zincblende magnesium telluride by DFT-r2SCAN (remark: signs depend on the cell's orientation) => SHG tensor component d14 10.4 pm/V
AgZn₂InTe₄ in #121 by DFT-r2SCAN (remark: signs depend on the cell's orientation) => SHG tensor component d14 93.2 pm/V
RhPS in #29 by DFT-r2SCAN (remark: signs depend on the cell's orientation) => SHG tensor component d33 26.4 pm/V, SHG tensor component d31 -19.3 pm/V, SHG tensor component d32 -10.3 pm/V
BaAu₂GeSe₃S in #1 by DFT-r2SCAN (remark: signs depend on the cell's orientation) => SHG tensor component d12 -27.6 pm/V, SHG tensor component d13 22.3 pm/V, SHG tensor component d16 -13.6 pm/V, SHG tensor component d32 8.88 pm/V, SHG tensor component d11 -6.59 pm/V, SHG tensor component d23 -5.89 pm/V
cadmium bromide in #186 by DFT-r2SCAN (remark: signs depend on the cell's orientation) => SHG tensor component d33 -0.60 pm/V, SHG tensor component d31 -0.57 pm/V
YAgCr₂O₈ in #82 by DFT-r2SCAN (remark: signs depend on the cell's orientation) => SHG tensor component d31 -20.9 pm/V, SHG tensor component d14 1.46 pm/V
Mg₂HgZnS₄ in #121 by DFT-r2SCAN (remark: signs depend on the cell's orientation) => SHG tensor component d14 -10.9 pm/V
BeSiAsP in #24 by DFT-r2SCAN (remark: signs depend on the cell's orientation) => SHG tensor component d14 23.9 pm/V